First-principles data

Al2CN2O2 in P63/mmc was studied in HLE16, where its electron band mass equals 1.81 mₑ. Se5S3 in P1 was studied in r2SCAN+D3(BJ), where its electron band mass equals 0.31 mₑ.